DFT results

r²SCAN predicts that MgTi2MnIr2Al2 [P-4m2] has a Neel temperature of 476 K, a molecular-field ordering temperature of 655 K, a Curie–Weiss temperature of -206 K, a bandwidth of the spin-wave dispersion of 106 meV and a largest spin-wave velocity of 32 km/s. r2SCAN+U+rVV10 gives Cl6CuHgRb2 [I4/mmm, no. 139] an average Bader charge of Rb of 0.89 e, an average Bader charge of Cu of 0.99 e, an average Bader charge of Hg of 0.92 e and an average Bader charge of Cl of -0.62 e. r2SCAN+rVV10 predicts that Sc2Te3 [P21/m, no. 11] has a square root of the per-axis mean-square displacement (MSD) of Sc at 298 K of 0.102 angstrom and a square root of the per-axis mean-square displacement (MSD) of Te at 298 K of 0.099 angstrom. r²SCAN predicts that CCo2Nb4 [Fd-3m, no. 227] has a ⟨V_Bader⟩(Nb) of 14.6 Å^3, a ⟨V_Bader⟩(Co) of 14.9 Å^3 and a ⟨V_Bader⟩(C) of 11.3 Å^3. PBEsol on HSE06 bands gives free carriers (electrons) in zinc-blende GaN a high-energy cut-off of the phonon spectrum of 91 meV. r2SCAN+rVV10 predicts that C5H7N3S [P21/c, no. 14] has a m_h* (5° from a) of 4.7 m_0, a hole mass along the b-axis of 17 m_0 and a hole effective mass at 5° from the normal to the ab plane of 30 m_0. r²SCAN predicts that the BiS2Sc4(001) surface [Cmcm, no. 63] (half a plane of ScBi termination above Sc) has a surface energy of 1.14 J m-2. r²SCAN predicts that YCoRu2Ga4 [R-3m] has a PDOS(E_F) of yttrium 4d orbitals per eV per atom of Y of 0.61, a PDOS(E_F) of cobalt 3d orbitals per eV per atom of Co of 0.68, a PDOS(E_F) of ruthenium 4d orbitals per eV per atom of Ru of 0.79, a PDOS(E_F) of gallium 4s orbitals per eV per atom of Ga of 0.030 and a PDOS(E_F) of gallium 4p orbitals per eV per atom of Ga of 0.20. r2SCAN with HSE06 band edges gives N vacancy in CaSiN2 [Pbca] (site 8c at 0.2 0.57 0.41) (remark: further charges may be stable) a PL FWHM (300 K, electron capture, initial charge +3) of 0.76 eV. r2SCAN+rVV10 with HSE06 band edges gives cubic ScAuSn(110)/cubic PbTe(110), lattice match 2 a valence band lineup (ScAuSn measured from PbTe) of 1.01 eV and a conduction band lineup (ScAuSn measured from PbTe) of 0.781 eV. r²SCAN gives Au6Ba2Si3 [P-62m, no. 189] a CIE L* of 74, a CIELAB red-green coordinate a* of 5, a CIELAB b* (+ yellow, − blue) of 7 and a C*_ab of 9. r2SCAN with HSE06 band edges gives fluorine at the oxygen position (FO) in barium tetragermanate-type BaO9Si4 [P321, no. 150] (site 6g at 0.26 0.74 0.68) a zero-phonon line (ZPL) for hole capture at q = -1 of 4.75 eV, a reorganization energy for hole capture by the q = -1 defect of 1.35 eV, a mean energy of the phonons coupled to hole capture by a centre of charge -1 of 79 meV, a lower bound on the Huang–Rhys factor S for hole capture in charge state -1 of 17.1, a classical activation energy for non-radiative capture of a hole by the defect with charge -1 of 2.13 eV and a vertical emission energy for radiative hole capture by the -1 state of 3.39 eV. r²SCAN predicts that Co2In3Zr3 [P-62m, no. 189] has a formation energy from the elements of -0.40 eV/atom. r2SCAN with HSE06 band edges predicts that sulfur at the chlorine position (SCl) in ClH2O6RbSe2Zn [P2/c, no. 13] has a zero-phonon line for electron capture in charge state 0 of 3.08 eV, a Franck–Condon shift for electron capture at charge 0 of 0.65 eV, an avg. phonon energy (e⁻ capture at q = 0) of 74 meV, a classical electron capture barrier for charge state 0 of 2.27 eV, an emission maximum assuming radiative electron capture by a center of charge 0 of 2.43 eV and a PL FWHM (300 K, electron capture, initial charge 0) of 0.55 eV. r2SCAN+rVV10 predicts that monoclinic XeF3(11-1) with a tetragonal Mo2N(001) overlayer has a minimum atom–atom distance between film and substrate of 1.87 angstrom and an interface dipole of -3.38 eV. r2SCAN+rVV10 with HSE06 band edges gives a lithium vacancy (VLi) in CsHgLiTe2 [I-4m2, no. 119] (in the growth that favours it most) (remark: further charges may be stable) a formation energy (charge 0, Fermi level at VBM) of 0.76 eV and a formation energy (charge -1, Fermi level at VBM) of 0.96 eV.